First-principles data

NiFe3O6 in Cmmm, uniaxial [001] strain of -3% / AM05 / density of states within about 0.2 eV of the Fermi energy 0.800 states/eV per atom / spin polarisation in the vicinity of the Fermi level 6.12 % / maximum site-projected spin moment 3.079 Bohr magnetons
Co4AgSn5 in P4/mmm / LDA / density of states within about 0.2 eV of the Fermi energy 0.826 states/eV per atom / spin polarisation in the vicinity of the Fermi level -41.63 % / maximum site-projected spin moment 0.487 Bohr magnetons
(100)-oriented Hf2NiZnN surface in P4/nmm, 6.8 Å thick layer / r2SCAN+SOC / density of states within about 0.2 eV of the Fermi energy 0.560 states/eV per atom
Al2PAs in P4/mmm / PBEsol / density of states within about 0.2 eV of the Fermi energy 0.363 states/eV per atom / average Fermi velocity 5.675 10⁵ m/s / isotropic shear modulus μ (Hill approximation) 49.21 GPa / Hill Young's modulus E_H 126.6 GPa / elastic constant C11 164.7 GPa / elastic constant C12 82.90 GPa
Co4Pt3Mn2 in C2/m / r2SCAN / density of states within about 0.2 eV of the Fermi energy 0.569 states/eV per atom / spin polarisation in the vicinity of the Fermi level -44.27 % / maximum site-projected spin moment 3.831 Bohr magnetons
Rh2ZnMg in P4/mmm / PBEsol / density of states within about 0.2 eV of the Fermi energy 0.767 states/eV per atom / average Fermi velocity 4.374 10⁵ m/s / isotropic shear modulus μ (Hill approximation) 73.20 GPa / Hill Young's modulus E_H 189.6 GPa / elastic constant C11 218.7 GPa / elastic constant C12 128.2 GPa
CaAlNbIr2 in I-4m2 / LDA / density of states within about 0.2 eV of the Fermi energy 0.821 states/eV per atom
MgTi2Pd3 in P4/mmm / LDA+SOC / density of states within about 0.2 eV of the Fermi energy 1.073 states/eV per atom
Fe2CoNi in I4/mmm / PBEsol / density of states within about 0.2 eV of the Fermi energy 1.161 states/eV per atom / average Fermi velocity 2.663 10⁵ m/s / spin polarisation in the vicinity of the Fermi level -29.11 % / maximum site-projected spin moment 2.491 Bohr magnetons / spin-orbit-induced magnetic anisotropy energy (positive for an easy axis) 0.053 meV per atom / MAE per unit volume (positive for easy-axis anisotropy) 0.793 MJ/m³
AuCu4 in I4/m / HISS / density of states within about 0.2 eV of the Fermi energy 0.217 states/eV per atom
HfCu2Al in P63/mmc, lattice fixed to that of TiCu2Al / LDA / density of states within about 0.2 eV of the Fermi energy 0.299 states/eV per atom
Ti3Mo2Al in P4/mmm / PBEsol / density of states within about 0.2 eV of the Fermi energy 0.989 states/eV per atom / isotropic shear modulus μ (Hill approximation) 41.08 GPa / Hill Young's modulus E_H 113.2 GPa / elastic constant C11 239.4 GPa / elastic constant C12 122.3 GPa / elastic constant C13 110.4 GPa
CuTi4Al5 in P4/mmm, +1.5% shear strain between [001] and [110] / LDA / density of states within about 0.2 eV of the Fermi energy 0.730 states/eV per atom / strain energy 1.275 meV per atom / σ_shear 1.852 GPa
TiWS3Se in P3m1 / HSE06+D3(BJ) / density of states within about 0.2 eV of the Fermi energy 0.189 states/eV per atom / isotropic shear modulus μ (Hill approximation) 41.40 GPa / Hill Young's modulus E_H 102.7 GPa / elastic constant C11 215.9 GPa / elastic constant C12 59.75 GPa / elastic constant C13 12.75 GPa
HfRhAs, (10-10)-oriented slab, ~11 Å thick, indexed on the ordered crystal's axes, outermost Hf replaced by Zr / HSE06 / density of states within about 0.2 eV of the Fermi energy 0.355 states/eV per atom
Au6Al in R-3 / optB86b-vdW / density of states within about 0.2 eV of the Fermi energy 0.333 states/eV per atom